First-principles data

[r2SCAN meta-GGA] Sc4ZrGa5 [P4/mmm]: worst-axis resistivity scaling figure of merit ρ0 × λ = 28.4 ×10⁻¹⁶ Ω m²
[r2SCAN meta-GGA] hexagonal CaTaGe₃ [P6₃/mmc]: worst-axis resistivity scaling figure of merit ρ0 × λ = 31.8 ×10⁻¹⁶ Ω m²
[r2SCAN meta-GGA] rhombohedral Nb₂GaC [R3m]: worst-axis resistivity scaling figure of merit ρ0 × λ = 39.9 ×10⁻¹⁶ Ω m²
[r2SCAN meta-GGA] trigonal CaMgPd₂Al₂ [P3̄m1]: worst-axis resistivity scaling figure of merit ρ0 × λ = 19.0 ×10⁻¹⁶ Ω m²
[r2SCAN meta-GGA] tetragonal TiCoIrGe [I4̄m2]: worst-axis resistivity scaling figure of merit ρ0 × λ = 82.7 ×10⁻¹⁶ Ω m²
[r2SCAN meta-GGA] hexagonal Y₃Mg₃CuAgAu [P6̄]: worst-axis resistivity scaling figure of merit ρ0 × λ = 23.5 ×10⁻¹⁶ Ω m²
[r2SCAN meta-GGA] tetragonal Ba₂AgZn₃In₄ [P4̄m2]: worst-axis resistivity scaling figure of merit ρ0 × λ = 23.8 ×10⁻¹⁶ Ω m²
[r2SCAN meta-GGA] tetragonal Ta₅WMo₄ [P4/mmm]: worst-axis resistivity scaling figure of merit ρ0 × λ = 11.2 ×10⁻¹⁶ Ω m²
[r2SCAN meta-GGA] orthorhombic MgCoGa₄ [Pmma]: worst-axis resistivity scaling figure of merit ρ0 × λ = 32.9 ×10⁻¹⁶ Ω m²
[r2SCAN meta-GGA] rhombohedral Ag₆SeF₁₂ [R3̄]: worst-axis resistivity scaling figure of merit ρ0 × λ = 135 ×10⁻¹⁶ Ω m², transport spin polarization = -100 %
[r2SCAN meta-GGA] orthorhombic CaAg₂Au [Cmcm]: worst-axis resistivity scaling figure of merit ρ0 × λ = 27.3 ×10⁻¹⁶ Ω m²
[r2SCAN meta-GGA] monoclinic FeCo₂ [C2/m]: worst-axis resistivity scaling figure of merit ρ0 × λ = 7.81 ×10⁻¹⁶ Ω m², transport spin polarization = 62 %
[r2SCAN meta-GGA] tetragonal NiPdS₂ [P4̄m2]: worst-axis resistivity scaling figure of merit ρ0 × λ = 278 ×10⁻¹⁶ Ω m²
[r2SCAN meta-GGA] Pd3PtIn4 [R3]: worst-axis resistivity scaling figure of merit ρ0 × λ = 16.8 ×10⁻¹⁶ Ω m²
[r2SCAN meta-GGA] Pd2Ag5Al [Pbam]: worst-axis resistivity scaling figure of merit ρ0 × λ = 18.6 ×10⁻¹⁶ Ω m²
[r2SCAN meta-GGA] Ti5Fe7 [P-3m1]: worst-axis resistivity scaling figure of merit ρ0 × λ = 17.3 ×10⁻¹⁶ Ω m², transport spin polarization = 16 %
[r2SCAN meta-GGA] monoclinic La₂BC₂ [C2/m]: worst-axis resistivity scaling figure of merit ρ0 × λ = 25.0 ×10⁻¹⁶ Ω m²
[r2SCAN meta-GGA] rhombohedral K₂Na₃Pb [R3̄m]: worst-axis resistivity scaling figure of merit ρ0 × λ = 60.4 ×10⁻¹⁶ Ω m²
[r2SCAN meta-GGA] orthorhombic MgAg₂Ga₄ [Imm2]: worst-axis resistivity scaling figure of merit ρ0 × λ = 12.1 ×10⁻¹⁶ Ω m²
[r2SCAN meta-GGA] tetragonal Mn₂Pd₉As [P4/mmm]: worst-axis resistivity scaling figure of merit ρ0 × λ = 15.4 ×10⁻¹⁶ Ω m², transport spin polarization = 13 %
[r2SCAN meta-GGA] hexagonal Ca₂PtGa₃ [P6₃/mmc]: worst-axis resistivity scaling figure of merit ρ0 × λ = 29.6 ×10⁻¹⁶ Ω m²
[r2SCAN meta-GGA] Zr2Pd9Ag [P4/mmm]: worst-axis resistivity scaling figure of merit ρ0 × λ = 66.9 ×10⁻¹⁶ Ω m²
[r2SCAN meta-GGA] hexagonal SrPt₂Cu₃ [P6/mmm]: worst-axis resistivity scaling figure of merit ρ0 × λ = 15.9 ×10⁻¹⁶ Ω m²
[r2SCAN+rVV10] La8PtAs3Te4 [R-3m]: worst-axis resistivity scaling figure of merit ρ0 × λ = 51.9 ×10⁻¹⁶ Ω m², transport spin polarization = 9 %
[r2SCAN meta-GGA] orthorhombic Y₃MgPd₂CuAl₂ [Amm2]: worst-axis resistivity scaling figure of merit ρ0 × λ = 23.0 ×10⁻¹⁶ Ω m²
[r2SCAN meta-GGA] orthorhombic LaAu₆Zn₆ [Immm]: worst-axis resistivity scaling figure of merit ρ0 × λ = 21.6 ×10⁻¹⁶ Ω m²
[r2SCAN meta-GGA] Mg5Zn [Amm2]: worst-axis resistivity scaling figure of merit ρ0 × λ = 13.8 ×10⁻¹⁶ Ω m²
[r2SCAN meta-GGA] tetragonal CaIrGe₂Si [I4mm]: worst-axis resistivity scaling figure of merit ρ0 × λ = 21.2 ×10⁻¹⁶ Ω m²
[r2SCAN meta-GGA] MnNi6Ir2 [P-1]: worst-axis resistivity scaling figure of merit ρ0 × λ = 14.9 ×10⁻¹⁶ Ω m², transport spin polarization = 34 %
[r2SCAN meta-GGA] PdAgAu6 [P4/mmm]: worst-axis resistivity scaling figure of merit ρ0 × λ = 12.4 ×10⁻¹⁶ Ω m²
[r2SCAN meta-GGA] monoclinic Sc₆Pt₂O [P2₁/c]: worst-axis resistivity scaling figure of merit ρ0 × λ = 112 ×10⁻¹⁶ Ω m²
[r2SCAN meta-GGA] trigonal HfZrS [P3m1]: worst-axis resistivity scaling figure of merit ρ0 × λ = 34.4 ×10⁻¹⁶ Ω m²